First-principles data

Within r2SCAN+rVV10 with HSE06 band edges, Pb on Bi's site in BiCuS2 (Pnma) is found to have a (0/-1) acceptor level above the valence band of 0.06 eV and a (0/-1) acceptor level below the conduction band of 1.24 eV. Within r²SCAN, BeZn3Te4 (I-42m) is found to have a lowest zone-center optical phonon frequency (negative if imaginary) of 63.97 cm-1, an ε_∞ (isotropic average) of 7.603, a mean long-wavelength refractive index of 2.757 and a birefringence (n_e − n_o) of -0.010. Within GGA-PBEsol, CdMg2S2Te (Cmc2_1) (+1.5% biaxial strain parallel to (001)) is found to have an average volume per atom of 26.6 Å³/atom. Mn2O6Pd (P-31m) was studied in r2SCAN+U+rVV10, where its total magnetic moment per atom equals 0.00 μ_B/atom. A Co atom occupying a Cu lattice site (Co_Cu) in CuS3Sb (R-3) (at the allowed chemical potentials that minimize its formation energy) was studied in r2SCAN+rVV10 with HSE06 band edges (remark: further charges may be stable), where its ΔE_f(q = +2) with the Fermi energy at the VBM equals -0.71 eV. Within HSEsol, YTa2O5N (Pna21) is found to have a theoretical band gap of 4.31 eV. Cu2S2O7 (C2/c) was studied in r²SCAN, where its theoretical E_g^dir equals 2.33 eV. EuMg2Bi2 (P-3m1) was studied in r2SCAN+rVV10, where its magnitude of the Mg quadrupole coupling constant equals 0.234 MHz, its highest Mg NQR frequency equals 0.070 MHz, its Bi-site V_zz equals 2.78 ×10²¹ V/m², its asymmetry parameter η of the Bi EFG tensor equals 0.00, its magnitude of the Bi quadrupole coupling constant equals 28.4 MHz and its highest Bi NQR frequency equals 4.73 MHz.